First-principles data

Task: estimate the r2SCAN+rVV10 with HSE06 band edges result for ZrGe(110) [Pnma] on Zn2V2O7(021) [C2/m] (remark: this method failed a lab check: a barrier's change between two metals on one substrate).
Answer: electron injection barrier 0.27 eV and hole injection barrier 3.19 eV

Q: What does r2SCAN with hybrid band edges, after melting in r2SCAN give for a film of a-Y0.9La0.1O1.5 on Si (remark: this method failed its lab check)?
A: The conduction band lineup (Y0.9La0.1O1.5 measured from Si) is 1.604 eV and the valence band lineup (Si measured from Y0.9La0.1O1.5) is 2.84 eV.